Calculated properties

Sr2MgS3 (space group P-3m1) by r2SCAN => electron mass (in the ab plane) 0.43 m_e, electron mass (along c) 0.49 m_e
K6HgSe4 (space group P63mc) by r2SCAN+rVV10 => distance to the next valence band 0.08 eV
Cu2NiGeO4 (space group Fmm2) by HSE06 => calculated least direct gap 0.59 eV
La6As2P3S (space group C2/m) by r2SCAN+rVV10 => states at the Fermi level per eV per atom of its element (La 5d) 0.30, states at the Fermi level per eV per atom of its element (La 4f) 0.036, states at the Fermi level per eV per atom of its element (As 4s) 0.001, states at the Fermi level per eV per atom of its element (As 4p) 0.063, states at the Fermi level per eV per atom of its element (P 3p) 0.051, states at the Fermi level per eV per atom of its element (S 3p) 0.031
ordered AlSI0.5Br0.5 (space group Cm) by rev-vdW-DF2 => energy of formation -1.23 eV per atom
body-centered cubic W(110) on top of NbAu2(10-11) by r2SCAN+rVV10 => work of separation 4.85 J/m², shortest distance across 2.64 Å, contact potential 0.0511 eV
Fm-3m Co2MnSi(111) on P-3m1 MgBr2(0001) by r2SCAN+rVV10 => shortest distance across 3.78 Å
Al2Mo3O12 (space group Pbcn), Ti on Al's site by r2SCAN, against HSE06's band edges => defect's donor level, below the conduction-band bottom 1.66 eV, defect's acceptor level, above the valence-band top 4.64 eV, defect's deepest level, from the nearer band edge 1.66 eV
Pt, Pd–vacancy pair moving on the Pt sublattice by r2SCAN => migration barrier (in all three dimensions) 1.18 eV, top of the highest hop in which the guest moves 1.03 eV, activation energy of diffusion 1.80 eV, vacancy formation energy 0.58 eV, solute-vacancy binding energy (positive if they attract) -0.03 eV
ordered CuAlTe1.5S0.5 (space group C2), F_S center by HSE06 => transition level above valence band (+1/-1) 1.22 eV, transition level below conduction band (+1/-1) 0.84 eV
La4Cu3O4Se4 (space group I-42m) by r2SCAN => states at the Fermi level 0.35 per eV per atom
Sr2Sc2O5 (space group C2/m) by r2SCAN => hole mass (at 4° from c) 0.73 m_e, hole mass (along b) 3.9 m_e, hole mass (at 4° from the normal to the bc plane) 7.6 m_e
BaHf(BO3)2 (space group R-3c) by r2SCAN => isochoric specific heat at 298 K 0.377 J/(g K)
ordered K3OBr0.5Cl0.5 (space group Cmmm) by r2SCAN + SOC => valence spin splitting 0.00 meV, valence spin splitting coefficient α 0.00 eV Å, conduction spin splitting 0.00 meV, conduction spin splitting coefficient α 0.00 eV Å
RhPd2PtGa2 (space group Pmc2_1) by r2SCAN => resistivity times mean free path along worst axis 26.1 ×10⁻¹⁶ Ω m²
TiPd4Pt (space group Cmmm) by r2SCAN => absorption of a small sphere in water (400 to 700 nm) 8.9 μm²/μm³, absorption of a small sphere in water (700 to 1350 nm) 3.2 μm²/μm³